vanadium tin sulfide VSn2S6 (C2/m, no. 12) by PBE+D3(BJ) (remark: another spin order may be lower) -> total magnetic moment 1.01 μB/formula unit
calcium cobalt oxide Ca2CoO3 (Immm, no. 71) by LDA -> net magnetic moment 1.30 μB per formula unit
lead iron fluoride PbFeF6 (R-3, no. 148) by r2SCAN+U -> total magnetic moment per formula unit 4.04 μB
sodium lithium rhodium oxide Na2Li2RhO4 (C2/m, no. 12) by r2SCAN -> magnetic moment 1.00 μB/formula unit